Compound & Symmetry & System & Functional & Remark & Result \\
\hline
HfSn$_2$GeO$_8$ & Cmm2 & - & GGA-PBEsol & - & static ε$_r$ 15.4 \\
Bi$_2$TeS$_5$ (011) & Cmcm & - & r2SCAN+rVV10 & perhaps lowered by a distortion & specific surface energy 0.24 J/m² \\
Sc$_6$RuSb$_2$ (scandium ruthenium antimonide) & P$\bar{6}$2m & - & r²SCAN & - & mean interband ε″ (800–2500 nm) 33 \\
Zn$_2$SiO$_4$ & I$\bar{4}$2m & - & PET-OMat-S (machine-learned potential) & without LO-TO splitting & top zone-centre optical mode 867 1/cm \\
TiVMn & Amm2 & - & r²SCAN & - & average net Bader charge per Ti atom 1.16 e; average net Bader charge per V atom -0.19 e; average net Bader charge per Mn atom -0.98 e \\
intermetallic Sr$_2$AgAl (010) & P2$_1$/m & 9.3 Å film & vdW-DF3-opt2 & - & WF 3.04 eV \\
K$_2$CrP$_2$S$_7$ & C2/m & - & r2SCAN+rVV10 & - & shortest P–S bond length 1.98 Å; shortest Cr–S bond length 2.40 Å; shortest K–S bond length 3.16 Å \\
Ti$_2$TaZrN$_4$ (titanium tantalum zirconium nitride) & I4/mmm & on the lattice of Ti2TaNbN4 & HSE & - & computed band gap 0.00 eV \\